First-principles data

HgAs₂O₆ (space group P3̄1m, #162) | DFT (r2SCAN) | rms vibrational amplitude of mercury in the c direction at 298 K: 0.075 Å | root-mean-square displacement of mercury perpendicular to the c axis at 298 K: 0.093 Å | rms vibrational amplitude of arsenic in the c direction at 298 K: 0.077 Å | root-mean-square displacement of arsenic perpendicular to the c axis at 298 K: 0.061 Å | rms vibrational amplitude of oxygen in the c direction at 298 K: 0.088 Å | root-mean-square displacement of oxygen perpendicular to the c axis at 298 K: 0.078 Å
erbium chloride (space group C2/m, #12) | optB88-vdW | unit-cell edge length a: 6.763 Å | b-axis length: 11.673 Å | c: 6.325 Å | crystallographic angle β: 110.90 deg
gallium nitride with an a-Ta₀.₉Ga₀.₁O₂.₄ overlayer | r2SCAN with hybrid band edges (remark: a learned potential made the glass) | hole barrier height: 1.17 eV
manganese tantalum oxide MnTaO₄ (space group P2/c, #13) | r2SCAN+U shifted to the HSE06 gap | long-wavelength index of refraction: 2.30 | electronic contribution to the dielectric constant: 5.27 | n at 589 nm: 2.47 | long-wavelength refractive-index anisotropy: 0.220 | birefringence at 589 nm: 0.281 | E_onset (direct absorption, α = 1/μm): 2.28 eV
HfZrO4 (space group Pc), Mg on Hf's site next to Sc on Hf's site, an ordered alloy | PBE0 (remark: the host may rearrange around Mg_Hf–Sc_Hf(+2); the host may rearrange around Mg_Hf–Sc_Hf(+1)) | trap level E_t − E_v (2+/+): 0.89 eV
Zr-Zn-Ga-Al compound ZrZnGaAl (space group Pmmm, #47) | DFT (r2SCAN) | energy of the highest-frequency phonon mode: 41 meV
SnSi3 (space group P3m1), -1% uniaxial strain along [0001] | DFT-PBEsol (remark: without LO-TO splitting) | highest Γ-point phonon frequency: 464 cm^-1
RuSi₄P₄ (space group P1, #1), S_{P}, Wyckoff position 1a at (0.16, 0.02, 0.32), chemical potentials most favourable to the defect | r2SCAN with HSE06 band edges (remark: further charges may be stable) | energy of formation for net charge +1 with the electron chemical potential at the VBM: -0.35 eV | energy of formation for net charge 0 with the electron chemical potential at the VBM: 1.67 eV | energy of formation for net charge -1 with the electron chemical potential at the VBM: 3.50 eV
Y4Ru3Pt (space group P4/mmm) | DFT (r2SCAN) | worst-axis ρ_0λ: 13.3 ×10⁻¹⁶ Ω m²
NbN (space group I41md) | DFT (r2SCAN) | k²_max (thickness-shear mode): 1.5 % | maximum e_31,f of a clamped film: 1.07 C/m² | largest piezoelectric energy harvesting (PEH) figure of merit: 5.9 GPa
chromium niobium fluoride CrNbF₆ (space group I4/mmm, #139) | r2SCAN+U | K_0: 53 GPa
chromium gallium silicide Cr₆GaSi (space group Pm3̄, #200) | DFT (r2SCAN) (remark: metallic, and in good metals electrons carry most of the heat) | K/μ: 0.79 | P-wave velocity V_P: 6.07 km/s | speed of sound (transverse waves): 4.17 km/s | average elastic wave velocity v_m: 4.54 km/s | Debye temperature (Θ_D): 584 K | κ_ph,min: 1.5 W/m·K
Ni5Al (space group Cmmm), -4.5% uniaxial strain along [001] | MACE-MPA-0 (machine-learned potential) | minimum optical phonon frequency ω_min at the Γ point (imaginary modes negative): 149.1 cm^-1
cesium lead fluoride Cs₄Pb₃F₁₀ (space group I4/mmm, #139) | DFT (r2SCAN) | magnetic moment per atom: 0.00 μ_B/atom
Re-Fe-Al-Ga compound Re₃Fe₃AlGa (space group Fmmm, #69) | PET-OMat-S (machine-learned potential) | bulk modulus: 194 GPa
scandium titanium nitride Sc₅Ti₃N₈ (space group R3̄m, #166) | DFT (r2SCAN) | single-axis rms displacement u_rms (Sc, 298 K): 0.053 Å | single-axis rms displacement u_rms (Ti, 298 K): 0.059 Å | single-axis rms displacement u_rms (N, 298 K): 0.059 Å
gallium chromium oxide GaCrO₃ (space group R32, #155) | DFT (r2SCAN) | volume: 9.7 Å3/atom
cadmium oxide (space group R3m, #160) | DFT (r2SCAN) | K/μ: 6.53 | P-wave velocity V_P: 4.44 km/s | speed of sound (transverse waves): 1.58 km/s | average elastic wave velocity v_m: 1.80 km/s | Debye temperature (Θ_D): 211 K | κ_ph,min: 0.66 W/m·K [experiment: CdO (NaCl type, Fm-3m): Debye temperature = 255 K (298 K, diffraction, X-ray Debye-Waller factors)]
Y16Mg3Ir4Al (space group R3m) | DFT (r2SCAN) | distance between the nearest yttrium and iridium atoms: 2.81 Å | nearest-neighbour Mg–Mg distance: 3.03 Å | distance between the nearest magnesium and aluminum atoms: 3.06 Å | distance between the nearest yttrium and aluminum atoms: 3.23 Å | distance between the nearest yttrium and magnesium atoms: 3.36 Å
GST124 (space group R3m, #160), As_{Ge}, at the allowed chemical potentials that minimize its formation energy | r2SCAN+rVV10 with HSE06 band edges (remark: further charges may be stable) | energy of formation for net charge +1 with the electron chemical potential at the VBM: 0.46 eV | energy of formation for net charge 0 with the electron chemical potential at the VBM: 0.86 eV
Y-Ir-In compound Y₂IrIn (space group P4/mmm, #123) | DFT (r2SCAN) | per-atom electron population of the occupied Y(4d) states: 2.1 | centroid of the occupied Y 4d PDOS (E_F = 0): -2.64 eV | per-atom electron population of the occupied Ir(5d) states: 8.0 | centroid of the occupied Ir 5d PDOS (E_F = 0): -2.76 eV | per-atom electron population of the occupied In(5s) states: 1.2 | centroid of the occupied In 5s PDOS (E_F = 0): -5.74 eV
aluminum (100) on Mg₃NF₃ (100) | r2SCAN+rVV10 with HSE06 band edges (remark: this method failed a lab check: a barrier's change between two metals on one substrate) | Schottky barrier Φ_n: 1.92 eV | Schottky barrier Φ_p: 3.56 eV
arsenic telluride (space group P2₁/m, #11) | r2SCAN+D4 | E_form: 0.00 eV/atom [experiment: As2Te3 (C2/m): formation enthalpy = -0.078 eV/atom (298 K)]
C₁₀H₁₀Br₆CuN₂ (space group P1̄, #2) | r2SCAN+rVV10 | absolute difference between majority- and minority-spin VBM energies: 0.06 eV | spin splitting between the conduction band edges: 1.42 eV